First-principles data

Crystal  Symmetry  Theory  Result
Al4P3Sb  R3m  PET-OMAD-S (machine-learned potential)  volume of the conventional unit cell (hexagonal axes) 535.8 Å³; number of formula units Z 3
SrMo2Si2C  P4/mmm  r²SCAN+SOC  volume of the unit cell (6 atoms) 99.30 Å³
rhombohedral MgHf<sub>4</sub>Se<sub>8</sub>  R-3m, no. 166  r2SCAN meta-GGA  cell volume (hexagonal axes) 943.4 Å³; number of atoms in the cell 39
tetragonal BaNd<sub>2</sub>PtO<sub>5</sub>  P4/mbm, no. 127  r2SCAN meta-GGA  unit-cell volume (Z = 2) 273.1 Å³; volume per atom 15.17 Å³
KInClBr  P4mm  DFT (PBEsol)  cell volume V 112.3 Å³; number of formula units Z 1
orthorhombic MgNb<sub>2</sub>O<sub>4</sub>  Pbcm, no. 57  r2SCAN meta-GGA  volume of the conventional unit cell 317.5 Å³; number of atoms in the cell 28; volume per atom 11.34 Å³
Rb5AgBi2  P63/mmc  r²SCAN+rVV10  unit cell volume 733.3 Å³; number of formula units Z 2
monoclinic In<sub>3</sub>GaAlP<sub>5</sub>  Cm, no. 8  PET-OMat-S (machine-learned potential)  cell volume 480.4 Å³; number of formula units Z 2
orthorhombic Ga<sub>2</sub>SiSe  Aem2, no. 39  MACE-MPA-0 (machine-learned potential)  conventional cell volume 755.1 Å³; number of atoms in the cell 32; volume per atom 23.60 Å³
tetragonal K<sub>2</sub>CrCl<sub>2</sub>Br<sub>2</sub>  I4/mmm, no. 139  PET-OMat-S (machine-learned potential)  unit cell volume (14 atoms) 415.1 Å³
tetragonal Co<sub>7</sub>Ir  I4/mmm, no. 139  r2SCAN meta-GGA  unit cell volume 184.7 Å³; number of atoms in the cell 16; volume per atom 11.55 Å³
hexagonal CsY<sub>2</sub>CuO<sub>4</sub>  P-6m2, no. 187  r²SCAN+rVV10  conventional cell volume 133.5 Å³; number of atoms in the cell 8
hexagonal TaNbCN  P-6, no. 174  r2SCAN meta-GGA  volume of the conventional unit cell 141.9 Å³; number of atoms in the cell 12
triclinic VO<sub>2</sub>F (vanadium dioxyfluoride)  P1, no. 1  r2SCAN meta-GGA  conventional cell volume 193.8 Å³; number of formula units Z 4
orthorhombic BaCuO<sub>2</sub> (barium cuprate)  Cmcm, no. 63  r2SCAN meta-GGA  unit cell volume 263.6 Å³; number of atoms in the cell 16
trigonal AgAlS<sub>2</sub> (silver aluminium sulfide)  P3m1, no. 156  DFT (PBEsol)  volume of the conventional unit cell (4 atoms) 71.44 Å³
cubic TiSi<sub>3</sub>Ge<sub>4</sub>  P-43m, no. 215  DFT-LDA  volume of the conventional unit cell 174.6 Å³; number of atoms in the cell 8; volume per atom 21.83 Å³
trigonal GaAl<sub>3</sub>N<sub>4</sub>  P3m1, no. 156  DFT-LDA  unit-cell volume 83.72 Å³; number of formula units Z 1; volume per atom 10.47 Å³
SrSe3  P42/ncm  r²SCAN+rVV10  unit cell volume 421.0 Å³; number of atoms in the cell 16
orthorhombic TiSe (titanium monoselenide)  Pnma, no. 62  DFT (PBEsol)  unit-cell volume 134.8 Å³; number of atoms in the cell 8; volume per atom 16.85 Å³
rhombohedral ordered MgSe<sub>0.5</sub>Te<sub>0.5</sub>  R3m, no. 160  PET-OMat-S (machine-learned potential)  volume of the unit cell (hexagonal axes, 12 atoms) 367.2 Å³
zincospiroffite (Zn<sub>2</sub>Te<sub>3</sub>O<sub>8</sub>)  -  r2SCAN meta-GGA  volume of the unit cell (Z = 4) 768.6 Å³
EuZnSi  Immm  DFT (PBEsol)  conventional cell volume 246.4 Å³; number of formula units Z 4
monoclinic Ge<sub>5</sub>Sn  P2<sub>1</sub>, no. 4  r2SCAN meta-GGA  unit cell volume (Z = 2) 270.3 Å³
orthorhombic LiGe<sub>2</sub>P<sub>3</sub>  Imm2, no. 44  HSE06+D3  unit cell volume 232.6 Å³; number of atoms in the cell 12
trigonal TlMgSbBr<sub>6</sub>  P312, no. 149  SCAN+rVV10  conventional cell volume (Z = 1) 303.9 Å³
monoclinic Tl<sub>2</sub>MoF<sub>5</sub>  C2/c, no. 15  r²SCAN+U  cell volume V (32 atoms) 578.6 Å³
orthorhombic BeZn<sub>3</sub>TeS<sub>3</sub>  Amm2, no. 38  DFT (PBEsol)  conventional cell volume (16 atoms) 318.0 Å³; volume per atom 19.88 Å³
tetragonal MoGaAs  P4/nmm, no. 129  PET-OMat-S (machine-learned potential)  cell volume V 96.56 Å³; number of atoms in the cell 6; volume per atom 16.09 Å³
monoclinic Mg<sub>6</sub>STe<sub>3</sub>Se<sub>2</sub>  C2/m, no. 12  N12  cell volume V (Z = 2) 532.2 Å³
rhombohedral NaLiCa<sub>2</sub>Br<sub>6</sub>  R3, no. 146  HSE06 hybrid DFT  volume of the conventional unit cell (hexagonal axes) 898.7 Å³; number of formula units Z 3
hexagonal Ru<sub>6</sub>HfGe<sub>4</sub>  P-6m2, no. 187  r2SCAN meta-GGA  volume of the conventional unit cell (11 atoms) 165.2 Å³